First-principles data

Crystal	Symmetry	Functional	E_f [eV atom⁻¹]
Nb2SeS3	P-3m1	r²SCAN	-1.12